First-principles data

With r2SCAN, we obtain for PrNi2B2C [I4/mmm] a resistivity times mean free path along worst axis of 19.2 ×10⁻¹⁶ Ω m².

With r2SCAN, we obtain for Ag$_{6}$Al$_{9}$La$_{2}$ [P6/mmm] a nearest neighbours (Ag–Al) of 2.68 Å and a nearest neighbours (La–Ag) of 3.20 Å.

Calculations on the NbPd$_{3}$–H-terminated diamond (100) interface with r2SCAN yield an interface energy of 1.86 J/m².

Calculations on CB electrons in AgGaGeSe$_{4}$ [I-4] with HSE06 + spin-orbit coupling yield a Seebeck coefficient at 900 K (doping 1e+18 per cm³) of -534 μV/K, a Seebeck coefficient at 900 K (doping 1e+19 per cm³) of -344 μV/K, a Seebeck coefficient at 900 K (doping 1e+20 per cm³) of -200 μV/K and a Seebeck coefficient at 900 K (doping 1e+21 per cm³) of -112 μV/K.